First-principles data

Formula & Space group & System & Method & Remark & Result & experiment \\
\hline
orthorhombic CaBiO4CF & #54 & - & r²SCAN & - & distance to the convex hull 0.0 meV per atom; cohesive energy (E_coh) 5.32 eV/atom; mass per unit volume 5.86 g/cc; spin-orbit-corrected formation energy per atom -2.227 eV/atom & CaBiO4CF (kettnerite): density = 5.8 g/cm³ \\
tetragonal Cu4Pd5Mo & #123 & - & r²SCAN & - & density of states at the Fermi energy 0.53 per eV per atom & - \\
monoclinic Sn4Sr3BaO12 & #6 & - & r²SCAN & - & m_e* at 8° from c 0.30 m₀; electron effective mass m_e* along the b direction 0.34 m₀; electron effective mass m* along a direction tilted 8° from the reciprocal axis a* 0.35 m₀ & - \\
orthorhombic NiSbAs & #31 & - & r²SCAN & - & mean ε2 over 800–2500 nm (interband only, no Drude term) 27 & - \\
Tb3CuSnS7 & P63 & - & r²SCAN & - & mean Bader atomic volume of terbium 16.3 Å3; mean Bader atomic volume of copper 13.5 Å3; mean Bader atomic volume of tin 16.1 Å3; mean Bader atomic volume of sulfur 25.6 Å3 & - \\
trigonal MoSnKF6 & #143 & - & r²SCAN+U & - & potassium 3p occupation number per atom 6.0; occupied K 3p band centre relative to the VBM -11.81 eV; tin 5s occupation number per atom 1.8; occupied Sn 5s band centre relative to the VBM -3.62 eV; tin 5p occupation number per atom 0.8; occupied Sn 5p band centre relative to the VBM -4.26 eV & - \\
monoclinic CaSb4 & #14 & - & HSEsol & - & computed minimum direct band gap 0.986 eV & - \\
NbVTe2Cl6O2F8 & Pm & - & HSE06 & - & computed energy band gap 4.24 eV & - \\
orthorhombic CoHoGe & #62 & - & r²SCAN & - & V_zz at the Co nucleus 4.81 ×10²¹ V/m²; asymmetry parameter η of the Co EFG tensor 0.81; Co quadrupolar coupling magnitude 48.8 MHz; highest zero-field quadrupole resonance frequency of the Co nuclei 9.73 MHz; V_zz at the Ge nucleus -3.28 ×10²¹ V/m²; asymmetry parameter η of the Ge EFG tensor 0.74 & - \\
rhombohedral Be3Hg2S5 & #160 & - & HSE06 & - & atomic volume 18.4 Å^3/atom & - \\
rhombohedral ordered Ba0.5Sr0.5O & #166 & Cl on the O site, growth conditions giving the lowest defect formation energy & r²SCAN with HSE06 band edges & further charges may be stable & defect formation energy at the valence band maximum (q = +1) -2.21 eV & - \\
orthorhombic CsHBrCl & #46 & - & r²SCAN+rVV10 & - & Cs rms displacement from equilibrium along a, ⟨u_a²⟩^(1/2), at 298 K 0.184 Å; r.m.s. amplitude of vibration of cesium parallel to the b axis at 298 K 0.218 Å; u_rms,∥c(Cs, 298 K) 0.224 Å; H rms displacement from equilibrium along a, ⟨u_a²⟩^(1/2), at 298 K 0.248 Å; r.m.s. amplitude of vibration of hydrogen parallel to the b axis at 298 K 0.235 Å; u_rms,∥c(H, 298 K) 0.248 Å & - \\